We ran PBEsol on Si2CO6 (space group C2) and found that its unit-cell volume is 186.6 Å³ and its number of formula units Z is 2. When Mg<sub>2</sub>STe (space group P3m1) is calculated with r²SCAN, the unit-cell volume is 222.1 Å³, the number of formula units Z is 2 and the volume per atom is 27.77 Å³. We ran PBEsol on Ga<sub>2</sub>GeSe (space group I-42d) and found that its unit-cell volume is 377.8 Å³ and its number of formula units Z is 4. When C<sub>6</sub>F<sub>4</sub>S<sub>4</sub> (space group P2<sub>1</sub>/c) is calculated with HSE06+D3(BJ), the unit-cell volume (28 atoms) is 439.4 Å³. We ran r²SCAN on yttrium aluminum oxide (YAlO<sub>3</sub>) (space group P2<sub>1</sub>/m) and found that its unit-cell volume is 133.8 Å³, its number of formula units Z is 2 and its volume per atom is 13.38 Å³. We ran r2SCAN+rVV10 on Ge2As2S2Te3 (space group R3m) and found that its unit-cell volume (hexagonal axes) is 675.4 Å³ and its number of formula units Z is 3. When the Sc-Ti-Ni compound ScTiNi (space group P-62m) is calculated with r2SCAN+rVV10, the unit-cell volume (Z = 3) is 149.4 Å³. When AsScTeZr (space group R3m) is calculated with r2SCAN+rVV10, the unit-cell volume (hexagonal axes, 12 atoms) is 266.6 Å³.